2H-MoSe₂ by r2SCAN+rVV10 -> net moment 0.00 μB/formula unit